Calculated properties

Crystal	Case	Functional	Energy relative to the unstrained cell [meV/atom]	Shear stress [GPa]
fluorite calcium fluoride	+1.12% shear deformation between [110] and [001]	AM05	0.166	0.358